Computed values

Crystal, Symmetry, Method, Result
PtSrF5, #15, r2SCAN meta-GGA, bare intraband plasma frequency ħω_p 2.60 eV; smallest eigenvalue of the unscreened plasma frequency tensor 0.06 eV; energy of the lowest plasmon mode 3.18 eV; interband absorption edge 11.61 eV; photon-energy span of the clear window above the plasmon 8.44 eV; solar absorptivity of the opaque material 68 %
LiYI4, P2/m, evGW+BSE, EB of the lowest-lying direct exciton 0.761 eV; refractive index at 589 nm including excitonic effects 2.004
Mo2WO6, #136, r2SCAN+U, elastic constant C11 263 GPa; elastic constant C12 208 GPa; elastic constant C13 166 GPa; elastic constant C33 377 GPa; elastic constant C44 69.3 GPa; elastic constant C66 216 GPa
Ga2PdMg2, #12, r2SCAN meta-GGA, Pd 4d electron count per atom (filled states) 9.4; Pd 4d-band center vs. EF (occupied states) -3.68 eV; Ga 4s electron count per atom (filled states) 1.4; Ga 4s-band center vs. EF (occupied states) -6.40 eV; Ga 4p electron count per atom (filled states) 2.8; Ga 4p-band center vs. EF (occupied states) -2.86 eV